[DFT (r2SCAN)] C4NbTi3 (Pm-3m): formation energy = -0.92 eV/atom
[r²SCAN-L] IrPdYb (Imma): formation energy = -0.77 eV/atom
[DFT (r2SCAN)] Ti4Cr4CN3 (I4mm): formation energy = -1.04 eV/atom
[r²SCAN+rVV10] AuBi2CuEu2 (P3m1): formation energy = -0.71 eV/atom
[DFT (r2SCAN)] BiCs3O8P2 (P-3m1): formation energy = -2.26 eV/atom
[r²SCAN+U] Mo2O7Si2 (P21/c): formation energy = -2.53 eV/atom
[DFT (r2SCAN)] MgTaN2 (P63/mmc): formation energy = -1.30 eV/atom
[DFT-PBEsol] GeMgO3SZn2 (Pmm2): formation energy = -1.33 eV/atom